1. L12 Ir3Ti: r2SCAN second-order elastic constant C11 475 GPa, second-order elastic constant C12 243 GPa, second-order elastic constant C44 250 GPa
2. In4LaCa2Sr [R-3m]: r2SCAN second-order elastic constant C11 79.8 GPa, second-order elastic constant C12 24.1 GPa, second-order elastic constant C13 15.3 GPa, second-order elastic constant C33 85.0 GPa, second-order elastic constant C44 17.9 GPa, second-order elastic constant C14 -13.4 GPa
3. triclinic Mo2GdKO8: r2SCAN second-order elastic constant C24 5.5 GPa, second-order elastic constant C25 -5.1 GPa, second-order elastic constant C26 -1.1 GPa, second-order elastic constant C34 3.2 GPa, second-order elastic constant C35 -7.4 GPa, second-order elastic constant C36 -4.5 GPa
4. Al2SeS2 [I41md]: r2SCAN+rVV10 second-order elastic constant C11 81.6 GPa, second-order elastic constant C12 11.9 GPa, second-order elastic constant C13 15.8 GPa, second-order elastic constant C33 56.7 GPa, second-order elastic constant C44 25.1 GPa, second-order elastic constant C66 13.1 GPa
5. Y2AgIn3 [Pmm2]: r2SCAN second-order elastic constant C44 43.0 GPa, second-order elastic constant C55 45.0 GPa, second-order elastic constant C66 45.9 GPa
6. Hf4AlGeC2 [P-6m2]: r2SCAN second-order elastic constant C11 299 GPa, second-order elastic constant C12 75.9 GPa, second-order elastic constant C13 86.9 GPa, second-order elastic constant C33 284 GPa, second-order elastic constant C44 116 GPa
7. Co2MgBaF8 [P-1]: r2SCAN+U second-order elastic constant C11 80.9 GPa, second-order elastic constant C12 45.9 GPa, second-order elastic constant C13 48.7 GPa, second-order elastic constant C22 91.7 GPa, second-order elastic constant C23 44.2 GPa, second-order elastic constant C33 91.7 GPa
8. CdPtCa [Pnma]: r2SCAN second-order elastic constant C44 37.1 GPa, second-order elastic constant C55 23.2 GPa, second-order elastic constant C66 29.2 GPa